Simulation summary

| compound | symmetry | system | theory | result |
|---|---|---|---|---|
| m-hafnium oxide | - | O-site Br, crystallographic site 4e, x/a = 0.43, y/b = 0.17, z/c = 0.66 | HSE06 | (0/+) level relative to the valence band maximum 5.18 eV; (0/+) level's depth below the conduction band minimum 0.54 eV; (−/0) level relative to the valence band maximum 5.62 eV; (−/0) level's depth below the conduction band minimum 0.09 eV |
| Hf3SiO8 | I-42m | (112) surface, ending in 3 O over O and Hf3Si and, on the other side, ending in O over O and 2 O | r2SCAN | γ_avg 1.51 J/m^2; occupied surface-state level above the bulk VBM 1.22 eV; E_CBM − ESS (lowest unoccupied surface state) 0.34 eV; average isotropic surface stress (positive = tensile) 2.5 N/m |